According to DFT-PBEsol, Al2 In1 O6 Sc1 in #8 has a conventional cell volume (Z = 2) of 230.8 Å³.
According to AM05, Ag4 Au1 in #71 has a unit cell volume of 166.9 Å³ and a number of formula units Z of 2.
At the DFT-r2SCAN level, S1 Se4 Zn5 in #160 shows a volume of the unit cell (hexagonal axes) of 662.4 Å³ and a number of atoms in the cell of 30.
At the DFT-r2SCAN level, ZrVWC2 in R3m shows a cell volume (hexagonal axes, 15 atoms) of 183.5 Å³ and a volume per atom of 12.23 Å³.
According to DFT-PBE, Sn1 Ta1 in #187 has a unit cell volume of 58.02 Å³ and a number of atoms in the cell of 2.
According to vdW-DF, B4 Mo3 in #71 has a conventional cell volume (Z = 2) of 139.7 Å³ and a volume per atom of 9.981 Å³.
According to DFT-PBEsol, La1 Lu1 O8 W2 in #5 has a unit-cell volume (Z = 2) of 299.0 Å³ and a volume per atom of 12.46 Å³.
At the DFT (LDA) level, tin (Sn) in #225 shows a unit cell volume of 103.9 Å³ and a number of atoms in the cell of 4.
According to EAM (force field), Pt8AgAu in P2/m has a unit cell volume of 153.4 Å³ and a number of formula units Z of 1.
At the r²SCAN+U level, Ca8 Fe8 La8 Mn7 O48 Ti1 in #1 shows a cell volume of 909.6 Å³ and a number of atoms in the cell of 80.
According to DFT-r2SCAN, epsilon1-copper germanide has a unit cell volume (8 atoms) of 99.05 Å³.
According to DFT-r2SCAN, Be4 Se1 Te3 in #38 has a unit cell volume (16 atoms) of 356.1 Å³.